Formula	Space group	Theory	States at the Fermi level [per eV per atom]
La2Al	P-62m	r²SCAN	0.74
Ba2Au3Sb	Fmmm	r²SCAN	0.32